Simulation summary

* zinc blende cadmium(II) telluride, N at an interstitial site: the study of a defect (r²SCAN, against HSE06's band edges) formation energy of the defect with the Fermi level at mid-gap, under growth conditions that favour it 4.60 eV, formation energy of the interstitial with the Fermi level at midgap, referenced to the pure element 3.57 eV